We ran HISS on Ni<sub>2</sub>W (P6/mmm) and found that its unit cell volume is 35.39 Å³ and its number of formula units Z is 1.
We ran DFT (PBEsol) on Al<sub>8</sub>LaSc<sub>3</sub> (P3m1) and found that its unit cell volume (Z = 1) is 226.8 Å³ and its volume per atom is 18.90 Å³.